Calculated properties

Compound & Functional & Cell volume [Å³] & Number of formula units Z \\
\hline
pyrite-type ruthenium diselenide & DFT (PBEsol) & 207.9 & 4 \\